Computed values

We ran r2SCAN on amorphous Fe50Co38B12 (remark: a learned potential made the glass; this method failed its lab check) and found that its lattice thermal conductivity at 300 K is 0.97 W/mK.
When amorphous titanium-cobalt (56 at.% Ti and 44 at.% Co) is calculated with r2SCAN (remark: a learned potential made the glass; this method failed its lab check), the lattice thermal conductivity at 300 K is 0.90 W/mK.
When amorphous iron-niobium-silicon-phosphorus (56 at.% Fe, 16 at.% Nb, 16 at.% Si and 12 at.% P) is calculated with r2SCAN (remark: a learned potential made the glass; this method failed its lab check), the lattice thermal conductivity at 300 K is 0.69 W/mK.
We ran r2SCAN on amorphous iron-boron-phosphorus (57 at.% Fe, 25 at.% B and 18 at.% P) (remark: a learned potential made the glass; this method failed its lab check) and found that its lattice thermal conductivity at 300 K is 0.75 W/mK.
When amorphous Co77B13Ti10 is calculated with r2SCAN (remark: a learned potential made the glass; this method failed its lab check), the lattice thermal conductivity at 300 K is 0.93 W/mK.
We ran r2SCAN on amorphous iron-phosphorus (77 at.% Fe and 23 at.% P) (remark: a learned potential made the glass; this method failed its lab check) and found that its lattice thermal conductivity at 300 K is 0.84 W/mK.
We ran r2SCAN on amorphous iron-cobalt-phosphorus (54 at.% Fe, 23 at.% Co and 23 at.% P) (remark: a learned potential made the glass; this method failed its lab check) and found that its lattice thermal conductivity at 300 K is 0.84 W/mK.
We ran r2SCAN on amorphous iron-germanium-boron (80 at.% Fe, 8 at.% Ge and 12 at.% B) (remark: a learned potential made the glass; this method failed its lab check) and found that its lattice thermal conductivity at 300 K is 0.91 W/mK.